Simulation summary

Cu3GaTe4 in I-42m / r2SCAN+rVV10 / volume of the unit cell (Z = 2): 410.1 Å³ / volume per atom: 25.63 Å³
Ca2Hf3O8 in #12 / hybrid DFT (HSE06) / unit cell volume: 367.9 Å³ / number of atoms in the cell: 26 / volume per atom: 14.15 Å³